First-principles data

We ran r2SCAN with HSE06 band edges on Al on Ge's site in SnGeO4 (Cmmm) (in the growth that favours it most) (remark: further charges may be stable) and found that its formation energy with Fermi level in mid gap is 0.94 eV.

We ran r2SCAN+rVV10 with HSE06 band edges on La at the Sr position in rock-salt strontium sulfide (Fm3̄m) (at the defect's most favorable μ limit) (remark: further charges may be stable) and found that its formation energy with Fermi level in mid gap is -0.99 eV.

We ran r2SCAN with HSE06 band edges on the Sr vacancy in Sr₄Hf₃SnO₁₂ (P1̄) (most favourable growth environment for this defect, position 2i, (x, y, z) = (0.5, 0.03, 0.25)) (remark: further charges may be stable) and found that its formation energy with Fermi level in mid gap is 0.09 eV.

When Cr at the Ga position in alpha-quartz-type gallium arsenate (P3₁21) (at the defect's most favorable μ limit) is calculated with r2SCAN with HSE06 band edges, the formation energy with Fermi level in mid gap is 0.90 eV.

We ran r2SCAN+rVV10 with HSE06 band edges on N on S's site in Ag2SnSeS2 (Cmc21) (in the growth that favours it most) and found that its formation energy with Fermi level in mid gap is 3.57 eV.

When the Se vacancy in 1T-hafnium diselenide (at the defect's most favorable μ limit) is calculated with r2SCAN+rVV10 with HSE06 band edges (remark: further charges may be stable), the formation energy with Fermi level in mid gap is 1.09 eV.

We ran r2SCAN with HSE06 band edges on P at the N position in γ-germanium nitride (Fd3̄m) (atomic chemical potentials pinned by the products of host decomposition) (remark: further charges may be stable) and found that its formation energy with Fermi level in mid gap is 5.00 eV.

When Se vacancy in Mg3Te2Se (Cc) (in the growth that favours it most) is calculated with r2SCAN+rVV10 with HSE06 band edges (remark: further charges may be stable), the formation energy with Fermi level in mid gap is 1.70 eV.

We ran r2SCAN with HSE06 band edges on a Zn-on-Cu antisite in CZTSe (I4̄2m) (at the defect's most favorable μ limit) and found that its formation energy with Fermi level in mid gap is 0.25 eV.

We ran r2SCAN+rVV10 with HSE06 band edges on interstitial H in AgAl₃As₂Te₂ (P4̄m2) (at the defect's most favorable μ limit) and found that its formation energy with Fermi level in mid gap is 1.20 eV.

We ran r2SCAN with HSE06 band edges on the Cu vacancy in orthorhombic Cu₈SiSe₆ (2a site, fractional coordinates 0, 0.09, 0, growth limit where the defect forms most readily) (remark: By its imaginary polar vibration the perfect crystal would distort at 0 K, and these numbers are for the undistorted form) and found that its formation energy with Fermi level in mid gap is -0.13 eV.

We ran r2SCAN with HSE06 band edges on Mo at the Ga position in zinc-blende gallium arsenide (at the defect's most favorable μ limit) and found that its formation energy with Fermi level in mid gap is 2.28 eV.

When Al at the Be position in α-beryllium iodide (Ibam) (atomic chemical potentials pinned by the products of host decomposition) is calculated with r2SCAN+rVV10 with HSE06 band edges, the formation energy with Fermi level in mid gap is 1.04 eV.

When the Sr vacancy in Sr₄SbAsO (I4mm) (4b site (0, 0.5, 0.16), under growth conditions most favorable to the defect) is calculated with r2SCAN+rVV10 with HSE06 band edges (remark: further charges may be stable), the formation energy with Fermi level in mid gap is 0.97 eV.

We ran r2SCAN+rVV10 with HSE06 band edges on a Te-on-Sb antisite in GST124 (R3m) (3a site, fractional coordinates 0, 0, 0.57, growth limit where the defect forms most readily) (remark: further charges may be stable) and found that its formation energy with Fermi level in mid gap is 1.04 eV.

We ran r2SCAN with HSE06 band edges on interstitial H in Ag₂HgSiS₄ (I4̄2m) (at the defect's most favorable μ limit) (remark: further charges may be stable) and found that its formation energy with Fermi level in mid gap is 1.02 eV.

We ran r2SCAN with HSE06 band edges on Al at the Mg position in Ba₂Mg(BO₃)₂ (R3̄m) (at the defect's most favorable μ limit) and found that its formation energy with Fermi level in mid gap is 0.40 eV.

We ran r2SCAN+rVV10 with HSE06 band edges on Li at the Mg position in MgIn₂SnAs₄ (I4̄2m) (at the defect's most favorable μ limit) and found that its formation energy with Fermi level in mid gap is 0.61 eV.

When Cl at the O position in α-magnesium orthogermanate (Wyckoff 8d, x = 0.16, y = 0.52, z = 0.27, optimal growth conditions for forming this defect) is calculated with r2SCAN with HSE06 band edges, the formation energy with Fermi level in mid gap is 1.30 eV.

We ran r2SCAN+rVV10 with HSE06 band edges on N at the O position in Ba₄Bi₂O (I4mm) (at the defect's most favorable μ limit) and found that its formation energy with Fermi level in mid gap is 0.30 eV.

We ran r2SCAN with HSE06 band edges on P vacancy in Mg2Si2As3P (C2) (in the growth that favours it most) (remark: further charges may be stable) and found that its formation energy with Fermi level in mid gap is 2.71 eV.

We ran r2SCAN+rVV10 with HSE06 band edges on O at the Sb position in Ba₄TiSb₄ (P4₂/nmc) (at the defect's most favorable μ limit) and found that its formation energy with Fermi level in mid gap is 2.22 eV.

When S at the O position in α-alumina (R3̄c) (at the defect's most favorable μ limit) is calculated with r2SCAN with HSE06 band edges (remark: further charges may be stable), the formation energy with Fermi level in mid gap is 3.58 eV.

We ran r2SCAN with HSE06 band edges on a Si-on-Cu antisite in Cu₂SiSeS₂ (Imm2) (at the defect's most favorable μ limit) (remark: further charges may be stable) and found that its formation energy with Fermi level in mid gap is 2.90 eV.

We ran r2SCAN with HSE06 band edges on Er on Pd's site in PdB2O4 (I-42d) (site 4a at 0 0 0, in the growth that favours it most) (remark: further charges may be stable) and found that its formation energy with Fermi level in mid gap is 1.30 eV.

We ran r2SCAN with HSE06 band edges on Dy on In's site in InGa3N4 (Cm) (in equilibrium with the phases into which the crystal would decompose) and found that its formation energy with Fermi level in mid gap is 1.19 eV.

We ran r2SCAN with HSE06 band edges on Tm at the Hg position in Ag₂HgGeS₄ (Pc) (at the defect's most favorable μ limit) and found that its formation energy with Fermi level in mid gap is 0.59 eV.

We ran r2SCAN with HSE06 band edges on Ge on Mg's site in Mg6GeO8 (Fm-3m) (in the growth that favours it most) (remark: further charges may be stable) and found that its formation energy with Fermi level in mid gap is 1.23 eV.

We ran r2SCAN+rVV10 with HSE06 band edges on the Se vacancy in Bi₄Se₃S₃ (Pmc2₁) (2a site, fractional coordinates 0, 0.05, 0.71, growth limit where the defect forms most readily) (remark: further charges may be stable) and found that its formation energy with Fermi level in mid gap is 0.29 eV.

We ran r2SCAN with HSE06 band edges on Nd at the Na position in Na₂PtH₆ (Fm3̄m) (atomic chemical potentials pinned by the products of host decomposition) and found that its formation energy with Fermi level in mid gap is -0.77 eV.

When the Hg vacancy in MgHgSn₂As₄ (I4̄) (at the defect's most favorable μ limit) is calculated with r2SCAN+rVV10 with HSE06 band edges (remark: further charges may be stable), the formation energy with Fermi level in mid gap is 1.90 eV.

We ran r2SCAN with HSE06 band edges on a Tb-on-Y antisite in Rb₂TbYO₄ (P3̄m1) (at the defect's most favorable μ limit) and found that its formation energy with Fermi level in mid gap is 0.02 eV.